Computed values

We ran DFT (r2SCAN) on YCoAl2 (space group Cmmm) (remark: The state that began with all its spins parallel has lost its moments, and lies 66 meV per spin above this order in r2SCAN, which is far less than parallel spins do in the model. So its spins don't follow the model, and none of these values can be relied on) and found that its mean-field transition temperature TMF is 818 K, its paramagnetic Curie temperature θp is -398 K and its energy span of the magnon dispersion is 591 meV.